Simulation summary

With r²SCAN, we obtain for Sc4GeSe2S (P2/m) a conventional cell volume of 159.5 Å³ and a number of formula units Z of 1.
Calculations on CuAu-type NbIr with PBEsol yield a unit cell volume (Z = 1) of 31.09 Å³.
With PET-OMat-S (machine-learned potential), we obtain for trigonal Eu-Pt-Au compound Eu6Pt2Au (P-31m, No. 162) a unit-cell volume of 321.7 Å³ and a number of atoms in the cell of 9.
Calculations on trigonal ordered GaSe0.75S0.25 (P3m1, No. 156) with PET-OMat-S+D3(BJ) (machine-learned potential) yield a conventional cell volume of 189.7 Å³, a number of atoms in the cell of 8 and a volume per atom of 23.72 Å³.
With AM05, we obtain for trigonal TiMoCN (P3m1, No. 156) a conventional cell volume of 80.13 Å³, a number of formula units Z of 2 and a volume per atom of 10.02 Å³.
With r2SCAN+rVV10, we obtain for AlSe (R3m) a volume of the conventional unit cell (hexagonal axes, Z = 6) of 299.8 Å³ and a volume per atom of 24.98 Å³.
With BEEF-vdW, we obtain for orthorhombic vanadium(III) oxychloride (VOCl) (Pmmn, No. 59) a cell volume V (Z = 2) of 105.3 Å³.
Calculations on AgAu5Sb (P4/mmm) with r²SCAN yield a unit cell volume of 137.5 Å³ and a number of formula units Z of 1.